Calculated properties

niobium vanadium oxide NbVO$_{5}$ (space group Pmn2$_{1}$) by PET-OMat-S (machine-learned potential) => cell volume V (Z = 2) 193.0 Å³
Al$_{3}$As$_{3}$BiIn (space group P3m1) by LDA => unit cell volume (8 atoms) 207.9 Å³, volume per atom 25.99 Å³
SrRhZn (space group Pnma) by PBEsol => cell volume (12 atoms) 245.5 Å³
Ru-Ni compound Ru$_{4}$Ni (space group Immm) by r2SCAN => cell volume 130.1 Å³, number of formula units Z 2
FeMn3PtNi4 (space group Imm2) by PBEsol (remark: not the ground state) => unit-cell volume (Z = 2) 209.5 Å³
AsBaISe$_{2}$Sr$_{3}$ (space group Pm) by PBEsol => conventional cell volume 264.9 Å³, number of formula units Z 1
CsGeSb (space group P6$_{3}$mc) by r2SCAN => volume of the unit cell (Z = 2) 219.9 Å³, volume per atom 36.64 Å³
lithium barium strontium antimonide Li$_{2}$BaSrSb$_{2}$ (space group P-3m1) by AM05 => unit cell volume 174.7 Å³, number of formula units Z 1
CrIr₄Ru₂Ti (space group P4/mmm) by HSE06 => conventional cell volume 108.6 Å³, number of formula units Z 1
AsMoPW (space group Pmm2) by PBE => cell volume V (16 atoms) 247.7 Å³, volume per atom 15.48 Å³
scandium zirconium tin carbide Sc$_{2}$ZrSnC (space group P4/mmm) by r2SCAN => cell volume (Z = 1) 93.05 Å³, volume per atom 18.61 Å³
barium mercury oxide Ba$_{2}$HgO$_{3}$ (space group R-3m) by HSE06 => unit cell volume (hexagonal axes) 409.1 Å³, number of atoms in the cell 18
TaOS (space group Cmmm) by vdW-DF-C09 => conventional cell volume 181.5 Å³, number of formula units Z 4, volume per atom 15.12 Å³
indium gallium aluminum selenide In$_{2}$GaAlSe$_{6}$ (space group R3) by MACE-MPA-0 (machine-learned potential) => cell volume V (hexagonal axes) 725.5 Å³, number of formula units Z 3, volume per atom 24.18 Å³
La-Co-Sn compound La$_{2}$Co$_{2}$Sn (space group C2/c) by r2SCAN => unit cell volume (Z = 4) 460.4 Å³, volume per atom 23.02 Å³
Sc5Co4Cu (space group P4/mmm) by r2SCAN+rVV10 => unit cell volume 151.5 Å³, number of atoms in the cell 10
La-Mn compound LaMn$_{2}$ (space group Fd-3m) by PBEsol (remark: not the ground state) => volume of the unit cell (24 atoms) 399.1 Å³, volume per atom 16.63 Å³
Ti3Cr2Si2C7 (space group R3m) by PBEsol => volume of the conventional unit cell (hexagonal axes, 42 atoms) 480.8 Å³, volume per atom 11.45 Å³
sodium tantalum oxide NaTaO$_{2}$ (space group P6$_{3}$/mmc) by r2SCAN => unit-cell volume (Z = 2) 86.64 Å³, volume per atom 10.83 Å³
BaCoO$_{8}$Te$_{2}$ (space group C2/m) by PET-OMat-S (machine-learned potential) => conventional cell volume 417.9 Å³, number of formula units Z 2
barium silver oxide Ba$_{2}$AgO$_{3}$ (space group Immm) by r2SCANh => unit cell volume 216.8 Å³, number of formula units Z 2, volume per atom 18.07 Å³
tantalum niobium silicide TaNbSi (space group Fmmm) by SevenNet-l3i5 (machine-learned potential) => volume of the conventional unit cell (24 atoms) 393.5 Å³
AsCa$_{2}$ClMg$_{2}$Se$_{2}$ (space group Imm2) by PBEsol => cell volume V (16 atoms) 367.6 Å³
Y-Th-Bi compound Y$_{3}$ThBi$_{4}$ (space group Cmmm) by r2SCAN+rVV10 => cell volume V 509.8 Å³, number of atoms in the cell 16
LaBrI2 (space group Cmcm) by HSE06+D3 => unit cell volume (Z = 4) 611.5 Å³
disilver selenide (space group P2$_{1}$/c) by r2SCAN => cell volume V (12 atoms) 249.0 Å³, volume per atom 20.75 Å³
tricalcium diphosphide (space group P6$_{3}$/mmc) by r2SCAN => unit cell volume (Z = 2) 307.6 Å³
LaMnO$_{6}$Sb (space group P312) by MS0 => conventional cell volume (9 atoms) 118.8 Å³
LaIn3 (space group Pm-3m) by r2SCAN => unit cell volume (Z = 1) 108.3 Å³
ordered Si$_{2.5}$Ge$_{0.5}$C$_{2}$ (space group R3m) by MACE-MPA-0 (machine-learned potential) (remark: doubtful: this method may have relaxed the cell to another structure than the given one) => cell volume V (hexagonal axes) 376.3 Å³, number of atoms in the cell 30
CdAl2Se4 (space group C2) by PBEsol => unit cell volume 354.2 Å³, number of formula units Z 2
C8H26Al2N4 (space group P-1) by SevenNet-0+D3(BJ) (machine-learned potential) => conventional cell volume (Z = 1) 335.8 Å³